RbV5S8 (space group Cm) by DFT (r2SCAN) -> bulk over shear modulus 1.54, longitudinal sound speed 5.65 km/s, transverse sound speed 3.33 km/s, mean sound speed 3.69 km/s, Debye temperature 414 K, minimum lattice thermal conductivity 0.98 W/(m K)